compound & space group & method & result \\
\hline
trigonal Sn2InGeTe & P-3m1 & r²SCAN+rVV10 & calculated density 5.63 g/cm3; signed distance to the hull of all other phases (positive above) 26 meV atom⁻¹; cohesive energy 3.38 eV/atom; Fermi-level density of states 0.01 per eV per atom \\
cubic AlRh2Li & Fm-3m & r2SCAN & calculated density 7.87 g/cm3; signed distance to the hull of all other phases (positive above) 29 meV atom⁻¹; cohesive energy 4.70 eV/atom; Fermi-level density of states 0.49 per eV per atom \\
Cs4PdHgSb2 & C2/m & r2SCAN & calculated density 5.29 g/cm3; signed distance to the hull of all other phases (positive above) 11 meV atom⁻¹; cohesive energy 2.09 eV/atom \\
Na3CaW4O7N5 & P1 & r2SCAN & calculated density 7.23 g/cm3; signed distance to the hull of all other phases (positive above) 39 meV atom⁻¹; cohesive energy 5.74 eV/atom \\
Dy2RuGa6 & Fm-3m & rev-vdW-DF2 & calculated density 8.47 g/cm3; signed distance to the hull of all other phases (positive above) 29 meV atom⁻¹; Fermi-level density of states 0.53 per eV per atom \\
PbSnCdTe3 & I4mm & PBEsol & calculated density 7.436 g/cm3; nearest-neighbor distance averaged over all atoms 3.027 Å; a-axis length 4.436 Å; lattice parameter c 18.64 Å; mean distance between the tellurium site and the 6 closest atoms 3.127 Å \\
tetragonal MgNa2F4 & I4/mmm & r²SCAN+rVV10 & calculated density 2.84 g/cm3; signed distance to the hull of all other phases (positive above) 64 meV atom⁻¹; cohesive energy 4.41 eV/atom \\
cubic HfSr2SiO6 & Fm-3m & r2SCAN & calculated density 6.85 g/cm3; signed distance to the hull of all other phases (positive above) 80 meV atom⁻¹; cohesive energy 6.55 eV/atom \\